r2SCAN run on ZnIr2Ca2 (space group Immm) (remark: metallic, and in good metals electrons carry most of the heat) finished: B/G ratio = 2.32, P-wave velocity VP = 4.19 km/s, transverse acoustic velocity = 2.19 km/s, mean sound velocity vm = 2.45 km/s, Debye characteristic temperature = 267 K, κL,min = 0.64 W/(m K)
r2SCAN run on SnTi3Sr2O9 (space group Pm) finished: magnetization M = 0.00 Bohr magnetons per atom